Computed values

Q: What does r²SCAN give for Au3Hg (space group Pm-3m)?
A: The unit cell volume (4 atoms) is 73.64 Å³ and the volume per atom is 18.41 Å³.